1. Heusler MnNi2Ge in Fm-3m, (110)-oriented surface, 4.0 Å thin film: PBEsol surface formation energy 1.6 J/m^2
2. InAlP2 in Pmc21, (010)-oriented surface, 20.8 Å thin film: PBEsol surface formation energy 0.7 J/m^2
3. cadmium sulfide (CdS) in P63/mmc, (10-10)-oriented surface, 9.9 Å thin film: PBEsol surface formation energy 0.5 J/m^2
4. Pb2TeO5 in C2/c, (110)-oriented surface: r2SCAN+rVV10 surface formation energy 0.6 J/m^2
5. VCoSi in Pnma, (010) surface, 7.0 Å film: PBE surface formation energy 3.1 J/m^2
6. PrPd6Si4 in P-6m2, (30-31)-oriented surface: r²SCAN surface formation energy 1.3 J/m^2
7. gamma-zirconium monohydride in P42/mmc, (101)-oriented surface, 10.9 Å thin film: PBEsol (remark: doubtful: it includes the strain energy of another functional's geometry) surface formation energy 1.7 J/m^2
8. aluminum nitride (AlN) in F-43m, (110)-oriented surface, 9.3 Å thin film: MACE-MPA-0+D3(BJ) (machine-learned potential) surface formation energy 2.6 J/m^2